First-principles data

When Pt3Pd (No. 139) is calculated with LDA, the theoretical bandgap energy is 0.00 eV.